Simulation summary

trigonal GaIn₆Ag₁₀ in P3̄1m, no. 162 / r2SCAN meta-GGA / formation energy from the elements 0.03 eV per atom
spinel manganese thiochromite / BLYP / formation energy from the elements -0.78 eV per atom
tetragonal ZnCe₂As₄ in P4̄m2, no. 115 / r²SCAN+rVV10 / volume 22.5 Å³/atom
tetragonal TlMgBa in P4/nmm, no. 129 / r2SCAN meta-GGA / CIE L* 73 / CIE a* 9 / CIE b* -7 / C* 11